[r²SCAN] tetragonal Co5RuCu (I4mm) (remark: another spin order may be lower): magnetic moment = 9.02 μB/formula unit
[r2SCAN+rVV10] α-KHF2 (I4/mcm): magnetic moment = 0.00 μB/formula unit
[r2SCAN+rVV10] Ba3In4Bi4 (Immm): magnetic moment = 0.00 μB/formula unit
[HISS] tetragonal SrCuMnGe2 (I-4m2) (remark: other calculations of this phase find no net moment): magnetic moment = 4.03 μB/formula unit
[HSEsol] tetragonal NaLi4GaS4 (I-4): magnetic moment = 0.00 μB/formula unit
[r2SCAN+rVV10] orthorhombic K3TlNbO3F3 (Aem2): magnetic moment = 0.00 μB/formula unit
[r2SCAN+rVV10] monoclinic SrSb2O4 (C2): magnetic moment = 0.00 μB/formula unit
[r²SCAN] orthorhombic Na2GdO2(O2) (Pmmm) (remark: the magnetic order is undecided): magnetic moment = 6.00 μB/formula unit
[r²SCAN] tetragonal Nb2Si (I4/mcm): magnetic moment = 0.00 μB/formula unit
[r²SCAN] orthorhombic Cs2HfO3 (Cmce): magnetic moment = 0.00 μB/formula unit
[HSE] trigonal Ba3SrTa2O9 (P-3m1): magnetic moment = 0.00 μB/formula unit
[r²SCAN] tetragonal Rh2NbSn (I4/mmm) (remark: the magnetic order is undecided): magnetic moment = 0.6 μB/formula unit
[r²SCAN] hexagonal Ta3C (P6_3/mmc): magnetic moment = 0.00 μB/formula unit
[vdW-DF3-opt2] orthorhombic RuAsP (Pmn2_1): magnetic moment = 0.00 μB/formula unit
[r2SCAN+rVV10] orthorhombic LiMg6InTe8 (Imm2): magnetic moment = 0.00 μB/formula unit
[r²SCAN] tetragonal CrNi6Si (P4/mmm): magnetic moment = 0.00 μB/formula unit
[PBEsol+SOC] Tl2NaSmCl6 (Fm-3m) (remark: another spin order may be lower): magnetic moment = 4.96 μB/formula unit
[r²SCAN] elpasolite Cs2NaLuBr6: magnetic moment = 0.00 μB/formula unit
[r²SCAN] monoclinic Cu11Al9 (P2/m): magnetic moment = 0.00 μB/formula unit
[r2SCAN+rVV10] HfZr3N4 (Pm-3m): magnetic moment = 0.00 μB/formula unit
[r2SCAN+rVV10] monoclinic HfSeS2 (P2_1/m): magnetic moment = 0.00 μB/formula unit
[r²SCAN] CsRbCrO4 (P3m1): magnetic moment = 0.00 μB/formula unit
[LDA] tetragonal HfNbMn2 (P4/mmm): magnetic moment = 0.00 μB/formula unit
[r²SCAN] tetragonal ZrNb9 (P4/m): magnetic moment = 0.00 μB/formula unit
[r2SCAN+U] monoclinic K2FeF5 (C2/m): magnetic moment = 0.00 μB/formula unit
[HSE] orthorhombic Be3(SO4)2Cl2 (Fdd2): magnetic moment = 0.00 μB/formula unit
[r²SCAN] trigonal KNiAu3C6N6 (P312): magnetic moment = 2.00 μB/formula unit
[r2SCAN+rVV10] Pb3MgSeS3 (I-43m): magnetic moment = 0.00 μB/formula unit
[r2SCAN+U] CdNiF6 (R-3): magnetic moment = 0.00 μB/formula unit
[LDA] monoclinic CoNi2Cu (P2/m) (remark: another spin order may be lower): magnetic moment = 2.84 μB/formula unit
[r²SCAN] trigonal SrAg3Sb2 (P-3m1): magnetic moment = 0.00 μB/formula unit
[r²SCAN] monoclinic Na3ZnB5O10 (P2_1/c): magnetic moment = 0.00 μB/formula unit